First-principles data

Q: What does r2SCAN meta-GGA give for La2IrSn [P21/m]?
A: The plasma frequency ω_p is 2.49 eV, the Fermi velocity v_F (rms) is 2.93 ×10⁵ m/s, the ρ_0 × λ is 26.7 ×10⁻¹⁶ Ω m², the minimum plasma frequency is 1.81 eV, the largest principal value of ω_p is 3.30 eV and the product of resistivity and electron mean free path along the most favourable axis is 17.4 ×10⁻¹⁶ Ω m².

Q: What does r2SCAN meta-GGA give for Sc4Ge2Sb [I-42d]?
A: The plasma frequency ω_p is 1.45 eV, the Fermi velocity v_F (rms) is 1.63 ×10⁵ m/s, the ρ_0 × λ is 42.6 ×10⁻¹⁶ Ω m², the minimum plasma frequency is 1.44 eV, the largest principal value of ω_p is 1.47 eV and the product of resistivity and electron mean free path along the most favourable axis is 41.3 ×10⁻¹⁶ Ω m².

Task: estimate the r2SCAN meta-GGA result for PtAu4 [I4/m].
Answer: plasma frequency ω_p 7.22 eV, Fermi velocity v_F (rms) 10.6 ×10⁵ m/s, ρ_0 × λ 10.2 ×10⁻¹⁶ Ω m², minimum plasma frequency 7.08 eV, largest principal value of ω_p 7.30 eV and product of resistivity and electron mean free path along the most favourable axis 9.97 ×10⁻¹⁶ Ω m²

Q: What does r2SCAN meta-GGA give for Cu3AsSe4 [P-43m]?
A: The plasma frequency ω_p is 2.91 eV, the Fermi velocity v_F (rms) is 4.69 ×10⁵ m/s and the ρ_0 × λ is 28.0 ×10⁻¹⁶ Ω m².

Q: What does r2SCAN meta-GGA give for LaGe [Cmcm]?
A: The plasma frequency ω_p is 2.95 eV, the Fermi velocity v_F (rms) is 4.09 ×10⁵ m/s, the ρ_0 × λ is 24.0 ×10⁻¹⁶ Ω m², the minimum plasma frequency is 2.06 eV, the largest principal value of ω_p is 4.05 eV and the product of resistivity and electron mean free path along the most favourable axis is 13.0 ×10⁻¹⁶ Ω m².

Task: estimate the r2SCAN+U result for LaMn4Am3O12 [Pm].
Answer: plasma frequency ω_p 0.35 eV, Fermi velocity v_F (rms) 1.10 ×10⁵ m/s, ρ_0 × λ 499 ×10⁻¹⁶ Ω m², minimum plasma frequency 0.23 eV, largest principal value of ω_p 0.51 eV and product of resistivity and electron mean free path along the most favourable axis 280 ×10⁻¹⁶ Ω m²

Q: What does r2SCAN meta-GGA give for Sc2Zn2Al [Immm]?
A: The plasma frequency ω_p is 4.19 eV, the Fermi velocity v_F (rms) is 3.81 ×10⁵ m/s, the ρ_0 × λ is 11.8 ×10⁻¹⁶ Ω m², the minimum plasma frequency is 3.25 eV, the largest principal value of ω_p is 4.85 eV and the product of resistivity and electron mean free path along the most favourable axis is 9.24 ×10⁻¹⁶ Ω m².

Q: What does r2SCAN+rVV10 give for AgMg2GeSe4 [I-42m]?
A: The plasma frequency ω_p is 1.33 eV, the Fermi velocity v_F (rms) is 2.30 ×10⁵ m/s, the ρ_0 × λ is 68.5 ×10⁻¹⁶ Ω m², the minimum plasma frequency is 0.88 eV, the largest principal value of ω_p is 1.51 eV and the product of resistivity and electron mean free path along the most favourable axis is 54.5 ×10⁻¹⁶ Ω m².

Q: What does r2SCAN meta-GGA give for Sc5Pd4Sn [P4/mmm]?
A: The plasma frequency ω_p is 4.53 eV, the Fermi velocity v_F (rms) is 4.73 ×10⁵ m/s, the ρ_0 × λ is 12.4 ×10⁻¹⁶ Ω m², the minimum plasma frequency is 2.99 eV, the largest principal value of ω_p is 5.13 eV and the product of resistivity and electron mean free path along the most favourable axis is 10.2 ×10⁻¹⁶ Ω m².

Task: estimate the r2SCAN meta-GGA result for MnFe2 [Cmcm].
Answer: plasma frequency ω_p 5.97 eV, Fermi velocity v_F (rms) 5.36 ×10⁵ m/s, ρ_0 × λ 9.77 ×10⁻¹⁶ Ω m², minimum plasma frequency 5.54 eV, largest principal value of ω_p 6.18 eV and product of resistivity and electron mean free path along the most favourable axis 7.86 ×10⁻¹⁶ Ω m²

Q: What does r2SCAN meta-GGA give for Au5InSb [P4/mmm]?
A: The plasma frequency ω_p is 6.57 eV, the Fermi velocity v_F (rms) is 10.3 ×10⁵ m/s, the ρ_0 × λ is 12.3 ×10⁻¹⁶ Ω m², the minimum plasma frequency is 6.44 eV, the largest principal value of ω_p is 6.63 eV and the product of resistivity and electron mean free path along the most favourable axis is 11.9 ×10⁻¹⁶ Ω m².

Q: What does r2SCAN meta-GGA give for LaCo2Ru [R-3m]?
A: The plasma frequency ω_p is 2.67 eV, the Fermi velocity v_F (rms) is 2.58 ×10⁵ m/s, the ρ_0 × λ is 20.3 ×10⁻¹⁶ Ω m², the minimum plasma frequency is 1.45 eV, the largest principal value of ω_p is 3.10 eV and the product of resistivity and electron mean free path along the most favourable axis is 14.9 ×10⁻¹⁶ Ω m².